Computed values

Crystal & Space group & Theory & Result \\
\hline
Cr2S3 & P21/m & DFT-r2SCAN & electrons per atom (filled shells, Cr 3d) 4.7; band centre from the valence band top (filled shells, Cr 3d) -2.31 eV; electrons per atom (filled shells, S 3p) 4.6; band centre from the valence band top (filled shells, S 3p) -3.17 eV \\
Ag10Pd2Ba & Fmmm & DFT-r2SCAN & electrons per atom (filled shells, Ba 5p) 6.0; band centre from the Fermi level (filled shells, Ba 5p) -13.75 eV; electrons per atom (filled shells, Pd 4d) 9.5; band centre from the Fermi level (filled shells, Pd 4d) -2.33 eV; electrons per atom (filled shells, Ag 4d) 9.9; band centre from the Fermi level (filled shells, Ag 4d) -4.71 eV \\
SnMn3O8 & P2 & r²SCAN+U & electrons per atom (filled shells, Mn 3d) 4.8; band centre from the valence band top (filled shells, Mn 3d) -4.03 eV; electrons per atom (filled shells, Sn 5s) 0.6; band centre from the valence band top (filled shells, Sn 5s) -6.77 eV; electrons per atom (filled shells, Sn 5p) 0.8; band centre from the valence band top (filled shells, Sn 5p) -4.49 eV \\
Rh3Ce3Si2 & Pnma & DFT-r2SCAN & electrons per atom (filled shells, Ce 5d) 2.2; band centre from the Fermi level (filled shells, Ce 5d) -2.38 eV; electrons per atom (filled shells, Ce 4f) 1.1; band centre from the Fermi level (filled shells, Ce 4f) -0.47 eV; electrons per atom (filled shells, Rh 4d) 8.3; band centre from the Fermi level (filled shells, Rh 4d) -2.79 eV \\
MnLa2BaSe5 & I4/mcm & r²SCAN+rVV10 & electrons per atom (filled shells, Ba 5p) 6.0; band centre from the valence band top (filled shells, Ba 5p) -12.98 eV; electrons per atom (filled shells, La 5d) 1.8; electrons per atom (filled shells, La 4f) 0.2; band centre from the valence band top (filled shells, La 4f) -1.51 eV; electrons per atom (filled shells, Mn 3d) 5.4 \\
Al2PtNiTi2 & P-6m2 & DFT-r2SCAN & electrons per atom (filled shells, Ti 3d) 2.9; band centre from the Fermi level (filled shells, Ti 3d) -1.97 eV; electrons per atom (filled shells, Ni 3d) 8.8; band centre from the Fermi level (filled shells, Ni 3d) -2.17 eV; electrons per atom (filled shells, Pt 5d) 9.0; band centre from the Fermi level (filled shells, Pt 5d) -4.39 eV \\
Au3RbCs2 & P4/mmm & DFT-r2SCAN & electrons per atom (filled shells, Cs 5p) 6.0; band centre from the valence band top (filled shells, Cs 5p) -8.89 eV; electrons per atom (filled shells, Rb 4p) 6.0; band centre from the valence band top (filled shells, Rb 4p) -11.30 eV; electrons per atom (filled shells, Au 5d) 9.9; band centre from the valence band top (filled shells, Au 5d) -2.46 eV \\
Sn3Rh4Sr2Ge & P-4m2 & DFT-r2SCAN & electrons per atom (filled shells, Rh 4d) 8.6; band centre from the Fermi level (filled shells, Rh 4d) -2.42 eV; electrons per atom (filled shells, Sn 5s) 1.4; band centre from the Fermi level (filled shells, Sn 5s) -7.86 eV; electrons per atom (filled shells, Sn 5p) 2.8; band centre from the Fermi level (filled shells, Sn 5p) -3.06 eV \\
Pa9AcO20 & P-1 & DFT-r2SCAN & electrons per atom (filled shells, Ac 6d) 1.1; band centre from the Fermi level (filled shells, Ac 6d) -6.37 eV; electrons per atom (filled shells, Ac 5f) 0.4; band centre from the Fermi level (filled shells, Ac 5f) -5.55 eV; electrons per atom (filled shells, Pa 6d) 1.4; band centre from the Fermi level (filled shells, Pa 6d) -6.92 eV \\
Sn2MnTe3 & Pnma & r²SCAN+rVV10 & electrons per atom (filled shells, Mn 3d) 5.4; band centre from the valence band top (filled shells, Mn 3d) -3.62 eV; electrons per atom (filled shells, Sn 5s) 1.9; band centre from the valence band top (filled shells, Sn 5s) -6.37 eV; electrons per atom (filled shells, Sn 5p) 2.0; electrons per atom (filled shells, Te 5s) 1.8 \\
AlAgMg14 & P4/mmm & DFT-r2SCAN & electrons per atom (filled shells, Ag 4d) 9.9; band centre from the Fermi level (filled shells, Ag 4d) -5.23 eV; electrons per atom (filled shells, Al 3p) 3.6; band centre from the Fermi level (filled shells, Al 3p) -2.59 eV \\
Y2Ir3AuSi4 & P-4m2 & DFT-r2SCAN & electrons per atom (filled shells, Si 3p) 2.9; band centre from the Fermi level (filled shells, Si 3p) -4.22 eV \\
NiEuH3 & Pm-3m & DFT-r2SCAN & electrons per atom (filled shells, Eu 5d) 1.7; band centre from the Fermi level (filled shells, Eu 5d) -4.75 eV; electrons per atom (filled shells, Eu 4f) 6.9; band centre from the Fermi level (filled shells, Eu 4f) -0.24 eV; electrons per atom (filled shells, Ni 3d) 8.9; band centre from the Fermi level (filled shells, Ni 3d) -1.99 eV \\
ZrTi2GaC & P4/mmm & DFT-r2SCAN & electrons per atom (filled shells, Zr 4d) 3.1; band centre from the Fermi level (filled shells, Zr 4d) -2.51 eV; electrons per atom (filled shells, Ti 3d) 2.8; band centre from the Fermi level (filled shells, Ti 3d) -2.05 eV; electrons per atom (filled shells, Ga 4s) 1.2; band centre from the Fermi level (filled shells, Ga 4s) -6.88 eV \\
ZnCu6Sc2 & P-3m1 & DFT-r2SCAN & electrons per atom (filled shells, Sc 3d) 1.9; band centre from the Fermi level (filled shells, Sc 3d) -2.08 eV; electrons per atom (filled shells, Cu 3d) 9.7; band centre from the Fermi level (filled shells, Cu 3d) -3.23 eV; electrons per atom (filled shells, Zn 3d) 9.9; band centre from the Fermi level (filled shells, Zn 3d) -7.39 eV \\
cuspidine-type Ga2Nd4O9 & - & DFT-r2SCAN & electrons per atom (filled shells, Nd 5d) 1.2; band centre from the valence band top (filled shells, Nd 5d) -1.89 eV; electrons per atom (filled shells, Ga 4s) 0.5; band centre from the valence band top (filled shells, Ga 4s) -5.27 eV; electrons per atom (filled shells, Ga 4p) 0.8; band centre from the valence band top (filled shells, Ga 4p) -2.72 eV \\